Simulation summary

| Crystal | Symmetry | Case | Theory | Remark | Result |
|---|---|---|---|---|---|
| Cs3Y3ZrSe8 | R-3m | - | r²SCAN+rVV10 shifted to the HSE06 gap | - | n_∞ 2.33; high-frequency dielectric constant ε_∞ 5.44; index of refraction n for 589 nm light 2.55; optical birefringence (λ → ∞) 0.133; birefringence (λ = 589 nm) 0.230; photon energy hν at the 1 per micron onset of direct absorption 2.45 eV |
| Hf2Pt2S3Se5 | P3m1 | - | r²SCANh | - | computed minimum vertical band gap 1.770 eV |
| BaEuCu2Sb2 | P-3m1 | - | r²SCAN+rVV10 | - | μ_0M 0.52 T; P(E_F) 92 % |
| Co5Si3 | P63/mcm | - | DFT (r2SCAN) | - | shear modulus of elasticity 88.4 GPa; modulus of elasticity in tension 231 GPa; Poisson ratio (ν) 0.31; calculated density 7.20 g/cc; K 197 GPa; universal anisotropy index A^U 0.20 |
| Cd3Tl2Sb3 | C2/m | - | r²SCAN+rVV10 | - | nearest-neighbour Sb–Sb distance 2.83 Å; distance between the nearest cadmium and antimony atoms 2.84 Å; distance between the nearest cadmium and thallium atoms 3.30 Å; distance between the nearest thallium and antimony atoms 3.37 Å |
| SiSnO4 | Cmmm | - | DFT (LDA) | - | computed bandgap 2.20 eV |
| SrV6O11 | Cc | - | r²SCAN+U | - | Pugh ratio (K/G) 2.22; v_l 7.87 km s⁻¹; transverse wave speed c_T 4.18 km s⁻¹; mean sound velocity v_m 4.67 km s⁻¹; θ_D 632 K; minimum lattice contribution to the thermal conductivity 1.9 W/mK |
| SnGeAs2 | Ima2 | - | DFT (r2SCAN) | - | E_f 0.03 eV/atom |
| MgCd7O8 | Fm-3m | - | hybrid DFT (HSE06) | - | computed bandgap 1.09 eV |
| PtSi3As2 | P1 | for T = 300 K | DFT (r2SCAN) | - | a-axis κ_ph within one 100 nm crystallite 8.2 W/mK; b-axis lattice thermal conductivity of a single 100 nm grain 8.7 W/mK; intragrain lattice thermal conductivity along c for a grain size of 100 nm 8.1 W/mK |
| La2HfSe5 | Pnma | - | r²SCANh | - | computed lowest direct bandgap 1.58 eV; calculated density 7.08 g/cc; energy relative to competing phases -4 meV per atom |
| HfZrRu2As2 | P-4m2 | - | WC | doubtful: it includes the strain energy of another functional's geometry | E_f -0.56 eV/atom |
| Ti3Ru2OsP3 | Pnma | - | r²SCAN+rVV10 | - | shear modulus of elasticity 115 GPa; modulus of elasticity in tension 299 GPa |
| Ta2Pd3S8 | Pbam | for T = 600 K | DFT (r2SCAN) | - | median mean free path Λ of thermal energy carriers 44 nm; median velocity of the phonons responsible for heat conduction 2.2 km s⁻¹; κ-weighted median phonon relaxation time 19 ps |
| a-HfSiZrOx (Hf:Si:Zr = 46:36:18) | - | - | r²SCAN+rVV10 | a learned potential made the glass | ε_∞ 3.57; static dielectric constant ε_0 12.8 |
| CaAu8Sb3 | P1 | - | DFT (r2SCAN) | - | E_f -0.15 eV/atom |
| FePt6Cu | Fm-3m | double counting: fixed, bands: r2scan, kelvin: 600 | r²SCAN+DMFT at 600 K with a fixed double counting | - | magnetic-ion contribution to the states at the poorer edge of the DMFT gap (0 if there is no gap or a wide band sets it) 0.00 %; average long-lived magnetic moment of the Fe atoms from DMFT 2.81 μB |
| GaNbSbO5 | C2/c | - | r²SCAN+rVV10 | - | calculated density 5.93 g/cc; energy relative to competing phases 66 meV per atom; atomization energy per atom 5.57 eV/atom |
| BaAuSn | - | (11-20) thin film, ~12 Å thick | DFT-PBEsol | - | computed bandgap 0.00 eV |
| Sr2GaAl7 | P-4m2 | substitutional tin impurity at the gallium site (Sn_Ga), 1 of 4 replaced | vdW-DF-cx | - | mean density of states in a window of roughly ±0.4 eV centred on E_F 0.279 states/eV per atom |
| LiB2N2H11 | P21/c | - | r²SCAN and r²SCAN+rVV10 | - | high-frequency dielectric constant ε_∞ 2.50; ionic dielectric constant 1.93; refr. index 1.58; optical birefringence 0.024; sub-bandgap reflectance 0.051; electronic polarizability α_e 9.56 Å³ per formula unit |
| V3IrGeSi3 | R3 | - | hybrid DFT (HSE06) | - | min. optical phonon freq. at Γ (imag. as negative) 134.7 cm^-1 |
| BaSrAuGeSi2 | Fmmm | - | DFT (r2SCAN) | - | orbital-resolved DOS at E_F for Ba 5d (eV⁻¹ per Ba atom) 0.15; orbital-resolved DOS at E_F for Sr 4d (eV⁻¹ per Sr atom) 0.16; orbital-resolved DOS at E_F for Au 5d (eV⁻¹ per Au atom) 0.024; orbital-resolved DOS at E_F for Ge 4s (eV⁻¹ per Ge atom) 0.002; orbital-resolved DOS at E_F for Ge 4p (eV⁻¹ per Ge atom) 0.10; orbital-resolved DOS at E_F for Si 3p (eV⁻¹ per Si atom) 0.13 |
| CdMnS2 | P3m1 | - | DFT (r2SCAN) | - | ab-plane effective electron mass 0.27 mₑ; conduction-band effective mass along c 0.31 mₑ |
| ScAg3 | Pmmn | - | DFT (r2SCAN) | - | electronic density of states at the Fermi level N(E_F) 0.45 per eV per atom |
| Sc2N | R-3m | - | DFT (r2SCAN) | - | volume 16.1 Å³ per atom |
| paolovite (Pd2Sn) | - | neutral vacancy on the tin sublattice (V_Sn), tin-rich environment | DFT (r2SCAN) | - | formation enthalpy 1.85 eV |
| C6H4CuN5 | P-1 | - | r²SCAN+rVV10 | - | electron effective mass at 9° from the b axis 4.2 mₑ; effective mass of electrons at an angle of 14° to the crystallographic a axis 10 mₑ; electron effective mass at 2° from the normal to the ab plane 22 mₑ |
| C8H26Br6O4S4Te | P-1 | - | hybrid DFT (HSE06) | - | computed bandgap 3.37 eV |
| barium hexafluorotitanate(11-20) | R-3m | 11.1 Å thick film | hybrid DFT (HSE06) | - | surface electron affinity χ 3.99 eV |
| PbCdO3 | Pnma | - | r²SCAN shifted to the HSE06 gap | - | refractive index n_a at 589 nm 2.65; real part of the refractive index for E ∥ b at 589 nm 2.51; refractive index for 589 nm light polarised parallel to the c-axis 2.64 |
| Sc4Zr2In2ON | I4/mmm | - | hybrid DFT (HSE06) | - | longitudinal wave velocity of the polycrystalline aggregate 5.911 km s⁻¹; isotropic aggregate V_S 3.284 km s⁻¹; θ_D from the mean sound velocity 418.1 K |